Crystal  Space group  Case  Theory  Magnetic-ion PDOS normalized to the total DOS at the poorer DMFT gap edge (0 when the gap is absent or determined by a wide band) [%]
MnMoC  Pmn21  double counting: fixed, bands: r2scan, kelvin: 600  r2SCAN+DMFT at 600 K with a fixed double counting  0.00
Sn2Fe4TaTi  P4/mmm  double counting: fixed, bands: r2scan, kelvin: 600  r2SCAN+DMFT at 600 K with a fixed double counting  0.00
Ti2Cu3TlS5  Cmcm  double counting: fixed, bands: r2scan, kelvin: 600  r2SCAN+DMFT at 600 K with a fixed double counting  0.00
VZrO3  R3c  double counting: following, bands: pbesol, kelvin: 600  PBEsol+DMFT at 600 K  32